r2SCAN+U predicts that orthorhombic FeBi2SbO8 (#65) has a bismuth 6s density of states at the Fermi energy per eV per bismuth atom of 0.33, a bismuth 6p density of states at the Fermi energy per eV per bismuth atom of 0.009, an iron 3d density of states at the Fermi energy per eV per iron atom of 0.13, an antimony 5s density of states at the Fermi energy per eV per antimony atom of 0.012, an antimony 5p density of states at the Fermi energy per eV per antimony atom of 0.033 and an oxygen 2p density of states at the Fermi energy per eV per oxygen atom of 0.20. DFT-r2SCAN gives monoclinic Pt2Ni6V (#12) a vanadium 3d density of states at the Fermi energy per eV per vanadium atom of 0.97, a nickel 3d density of states at the Fermi energy per eV per nickel atom of 0.93 and a platinum 5d density of states at the Fermi energy per eV per platinum atom of 0.38.